Computed values

Task: estimate the r2SCAN result for Nb1 Si6 V2 (C222).
Answer: plasma frequency 2.95 eV, rms band velocity at the Fermi level 3.02 ×10⁵ m/s, interconnect figure of merit ρλ 19.1 ×10⁻¹⁶ Ω m², lowest plasma frequency ωp 2.55 eV, maximum plasma frequency 3.58 eV and resistivity–mean free path product along the best axis 18.3 ×10⁻¹⁶ Ω m²

Q: What does r2SCAN give for BaSrCa2Au (P4/mmm)?
A: The absorption cross section per particle volume (C_abs/V) for a small sphere immersed in water, 400 to 700 nm is 46 μm²/μm³ and the absorption cross section per particle volume (C_abs/V) for a small sphere immersed in water, 700 to 1350 nm is 8.6 μm²/μm³.

Q: What does r2SCAN give for O4 Sn1 Zr1 (I-4m2)?
A: The square root of the c-axis mean-square displacement (MSD) of Zr at 298 K is 0.061 Å, the rms vibrational amplitude of zirconium in a direction perpendicular to c at 298 K is 0.063 Å, the square root of the c-axis mean-square displacement (MSD) of Sn at 298 K is 0.061 Å, the rms vibrational amplitude of tin in a direction perpendicular to c at 298 K is 0.062 Å, the square root of the c-axis mean-square displacement (MSD) of O at 298 K is 0.074 Å and the rms vibrational amplitude of oxygen in a direction perpendicular to c at 298 K is 0.093 Å.

Q: What does r2SCAN give for Fe1 Ta1 V1 (Imma)?
A: The elastic stiffness constant C44 is 87.0 GPa, the elastic stiffness constant C55 is 95.6 GPa and the elastic stiffness constant C66 is 81.4 GPa.

Task: estimate the r2SCAN result for lacunar spinel AlMo₄S₈ (F-43m).
Answer: site-resolved magnetic moment (Mo) 0.17 μ_B

Q: What does r2SCAN give for Al at infinite dilution in C1 Co3 Sc1 (Pm-3m) (remark: it replaces Sc)?
A: The ΔH_sol at saturation is 0.70 eV and the solute misfit volume is -6.0 Å³ per solute atom.

Q: What does MACE-MPA-0 (machine-learned potential) give for Cd3 S1 Se3 Sn1 (Cm)?
A: The Hill shear modulus is 23.21 GPa, the Young's modulus (Voigt–Reuss–Hill average) is 61.12 GPa, the Poisson's ratio νH in the Hill approximation is 0.316, the longitudinal sound speed in the polycrystalline material is 3.708 km/s, the transverse sound velocity vt of the polycrystalline aggregate is 1.922 km/s and the Debye temperature derived from elastic moduli is 222.2 K.

Task: estimate the r2SCAN result for Al1 Sr1 Zn1 (P-6m2).
Answer: PDOS(EF) of strontium 4d orbitals per eV per atom of Sr 0.72, PDOS(EF) of zinc 3d orbitals per eV per atom of Zn 0.011 and PDOS(EF) of aluminum 3p orbitals per eV per atom of Al 0.73

Task: estimate the r2SCAN result for B6 Ca1 Co2 (Immm).
Answer: R at λ = 450 nm 39 %, R at λ = 550 nm 48 %, R at λ = 633 nm 51 % and R at λ = 650 nm 53 %

Task: estimate the MS0 result for Mg4ZnSiAl4 (Pmma) (2 + 2 superlattice).
Answer: formation energy 0.06 eV atom⁻¹

Q: What does r2SCAN give for Fe1 Nb1 Pd6 (P4/mmm)?
A: The avg. Bader vol. (Nb) is 12.5 Å^3, the avg. Bader vol. (Fe) is 11.3 Å^3 and the avg. Bader vol. (Pd) is 15.9 Å^3.

Q: What does r2SCAN give for Li1 Mn1 O6 Sc1 W1 (R3)?
A: The density ρ is 5.88 g cm⁻³, the formation energy ΔEcp relative to the most competing phases is 40 meV per atom and the cohesive energy per atom is 6.04 eV atom⁻¹.